We ran r²SCAN on Mo0.44Ti0.1W0.06B0.4 glass (remark: a learned potential made the glass) and found that its Kubo-Greenwood resistivity at 300 K is 164 μΩ cm.